[PET-OMat-S (machine-learned potential)] orthorhombic LaMn2Ge2N in Cmmm, no. 65, +1% isotropic strain within the (001) plane: highest zone-centre vibration of the computed cell = 423.6 cm⁻¹, energy relative to the unstrained cell = 1.546 meV/atom, mean in-plane stress, positive in tension = 1.672 GPa
[PET-OMat-S (machine-learned potential)] orthorhombic BaLaNaS3 in Cmcm, no. 63: highest zone-centre vibration of the computed cell = 292.2 cm⁻¹
[HSE06 hybrid DFT] triclinic Ga2Al2TeSe5 in P1, no. 1: highest zone-centre vibration of the computed cell = 412.5 cm⁻¹, energy of mixing from GaAlSe3 and GaAlTe3 in the Cc structure = 0.115 meV/atom
[DFT (PBEsol)] orthorhombic CaPbTe2 in Cmmm, no. 65: highest zone-centre vibration of the computed cell = 155.6 cm⁻¹
[r2SCAN meta-GGA] InAl7N5As3 in Pm: highest zone-centre vibration of the computed cell = 722.1 cm⁻¹
[PET-OMAD-S (machine-learned potential)] Ba4Ca4Ga3Sn in P1: highest zone-centre vibration of the computed cell = 171.2 cm⁻¹, energy of mixing from BaCaGa and BaCaSn in the C2/m structure = 0.181 meV/atom
[r2SCAN meta-GGA] monoclinic K2Au2ZrTe4 in C2, no. 5: highest zone-centre vibration of the computed cell = 247.9 cm⁻¹
[SevenNet-0 (machine-learned potential)] tetragonal CaNbNO2 in I4cm, no. 108, lattice parameters set to SrNbNO2 values: highest zone-centre vibration of the computed cell = 892.4 cm⁻¹